Calculated properties

When Cu3GeLa4 (Pmm2, orthorhombic) ((001)-plane biaxial strain: +2.4%) is calculated with DFT (r2SCAN), the density of states within about 0.2 eV of the Fermi energy is 0.987 states/eV per atom.